{"compound": "Cs₃In₂P₃", "space_group": "P2₁/m, No. 11", "method": "r2SCAN+rVV10", "n(Cs 5p) per atom summed over filled states": 5.9, "DOS-weighted average of E − E_VBM over occupied Cs 5p states [eV]": -9.18, "n(In 5s) per atom summed over filled states": 1.0, "DOS-weighted average of E − E_VBM over occupied In 5s states [eV]": -5.70, "n(In 5p) per atom summed over filled states": 1.8, "n(P 3p) per atom summed over filled states": 4.2}
{"compound": "C₁₄H₃₆Cd₂Cl₈N₆", "space_group": "P1̄, No. 2", "method": "r2SCAN+rVV10", "n(C 2p) per atom summed over filled states": 2.9, "DOS-weighted average of E − E_VBM over occupied C 2p states [eV]": -5.59, "n(Cl 3p) per atom summed over filled states": 5.7, "DOS-weighted average of E − E_VBM over occupied Cl 3p states [eV]": -1.83}
{"compound": "LiBaAgSiS₄", "space_group": "I4̄, No. 82", "method": "DFT-r2SCAN", "n(Ag 4d) per atom summed over filled states": 9.9, "DOS-weighted average of E − E_VBM over occupied Ag 4d states [eV]": -3.29, "n(Ba 5p) per atom summed over filled states": 6.0, "DOS-weighted average of E − E_VBM over occupied Ba 5p states [eV]": -12.64, "n(Si 3p) per atom summed over filled states": 2.2, "n(S 3p) per atom summed over filled states": 5.0}
{"compound": "Rb₂GaNp₃O₁₂", "space_group": "C2/m, No. 12", "method": "r2SCAN+U", "n(Rb 4p) per atom summed over filled states": 6.0, "DOS-weighted average of E − E_VBM over occupied Rb 4p states [eV]": -9.41, "n(Ga 4s) per atom summed over filled states": 0.5, "DOS-weighted average of E − E_VBM over occupied Ga 4s states [eV]": -6.98, "n(Ga 4p) per atom summed over filled states": 0.7, "DOS-weighted average of E − E_VBM over occupied Ga 4p states [eV]": -4.01}
{"compound": "Tb₃NTe₃", "space_group": "P2₁/c, No. 14", "method": "r2SCAN+rVV10", "n(Tb 5d) per atom summed over filled states": 1.8, "DOS-weighted average of E − E_VBM over occupied Tb 5d states [eV]": -2.75, "n(N 2p) per atom summed over filled states": 4.0, "DOS-weighted average of E − E_VBM over occupied N 2p states [eV]": -2.66, "n(Te 5s) per atom summed over filled states": 1.7, "DOS-weighted average of E − E_VBM over occupied Te 5s states [eV]": -10.62}
{"compound": "AmClF", "space_group": "P4/nmm, No. 129", "method": "DFT-r2SCAN", "n(F 2p) per atom summed over filled states": 5.5, "DOS-weighted average of E − E_VBM over occupied F 2p states [eV]": -7.46}
{"compound": "La₈IrCu₂", "space_group": "C2/m, No. 12", "method": "DFT-r2SCAN", "n(Cu 3d) per atom summed over filled states": 9.6, "normalized first moment of the occupied Cu 3d projected density of states about EF [eV]": -3.25}
{"compound": "Cs₂BaI₂Cl₂", "space_group": "I4/mmm, No. 139", "method": "r2SCAN+rVV10", "n(Cl 3p) per atom summed over filled states": 5.8, "DOS-weighted average of E − E_VBM over occupied Cl 3p states [eV]": -2.03}